First-principles data

formula & symmetry & case & measured & functional & result \\
\hline
CsIrSe$_{2}$ & R$\bar{3}$m & - & - & PBE & ρ 7.72 g cm⁻³; decomposition energy (negative if stable) 39 meV/atom; E$_{coh}$ per atom 3.90 eV per atom \\
strontium hydride (SrH$_{2}$) & P6/mmm & - & SrH2 (orthorhombic, Pnma): density 3.26 g/cm³ & HSEsol & ρ 4.02 g cm⁻³; decomposition energy (negative if stable) 401 meV/atom \\
NaFePt$_{2}$O$_{6}$ & P2$_{1}$/m & - & - & r²SCAN+U & ρ 8.22 g cm⁻³; decomposition energy (negative if stable) 63 meV/atom \\
K$_{2}$MgPb & Cmcm & - & - & r2SCAN & ρ 3.22 g cm⁻³; decomposition energy (negative if stable) -52 meV/atom; E$_{coh}$ per atom 1.80 eV per atom \\
ScTiGe & P4/nmm & - & - & PBE & ρ 4.90 g cm⁻³; decomposition energy (negative if stable) -22 meV/atom; E$_{coh}$ per atom 5.10 eV per atom; N(E$_{F}$) 0.79 per eV per atom \\
SrRu$_{2}$O$_{6}$ & P$\bar{3}$1m & - & - & r²SCAN+rVV10 & ρ 5.25 g cm⁻³; decomposition energy (negative if stable) -38 meV/atom; E$_{coh}$ per atom 5.30 eV per atom \\
NaCrPO$_{4}$ & P2$_{1}$/m & - & - & r²SCAN+U+rVV10 & ρ 3.56 g cm⁻³; decomposition energy (negative if stable) 56 meV/atom \\
Ba$_{5}$I$_{2}$O$_{12}$ & R$\bar{3}$m & ISPIN = 1 & - & PBE & ρ 5.87 g cm⁻³; E$_{coh}$ per atom 4.40 eV per atom \\
K$_{3}$Te$_{7}$ & Cmmm & - & - & r2SCAN & ρ 4.25 g cm⁻³; E$_{coh}$ per atom 2.44 eV per atom; N(E$_{F}$) 0.431 per eV per atom \\
Li$_{5}$Sb$_{4}$ & I4/mmm & - & - & r²SCAN+rVV10 & ρ 4.66 g cm⁻³; decomposition energy (negative if stable) 105 meV/atom; E$_{coh}$ per atom 2.58 eV per atom; N(E$_{F}$) 0.23 per eV per atom \\
CsKYTaO5 & P4/n & - & - & r2SCAN & ρ 5.63 g cm⁻³; E$_{coh}$ per atom 6.02 eV per atom \\
NaPbSbTe$_{3}$ & Cc & - & - & r²SCAN+rVV10 & ρ 6.29 g cm⁻³; decomposition energy (negative if stable) 10 meV/atom; E$_{coh}$ per atom 2.93 eV per atom \\